Simulation summary

DFT (r2SCAN) gives Sr2AuIn2 (C2/m) a wavelength (dip in reflectance) of 440 nm and a reflectance (dip in reflectance) of 42 %.
DFT (r2SCAN) predicts that calcium aluminum germanide (CaAlGe) (P$\bar{6}$m2) has a wavelength (dip in reflectance) of 680 nm and a reflectance (dip in reflectance) of 29 %.
r2SCAN+rVV10 predicts that BiScS2 (P3m1) has a wavelength (dip in reflectance) of 450 nm and a reflectance (dip in reflectance) of 31 %.
DFT (r2SCAN) predicts that ordered Hf$_{0.5}$Ti$_{0.5}$Rh (P4/mmm) has a wavelength (dip in reflectance) of 510 nm and a reflectance (dip in reflectance) of 45 %.
DFT (r2SCAN) predicts that the Ca-Ga-Sn compound Ca$_3$Ga$_2$Sn$_2$ (C2/m) has a wavelength (dip in reflectance) of 600 nm and a reflectance (dip in reflectance) of 46 %.
r2SCAN+rVV10 gives Ti2SbS6 (C2/m) a wavelength (dip in reflectance) of 420 nm and a reflectance (dip in reflectance) of 25 %.